{"compound": "La₂NiIrGa", "space_group": "P4/nmm, no. 129", "method": "r²SCAN", "formation energy [eV per atom]": -0.6}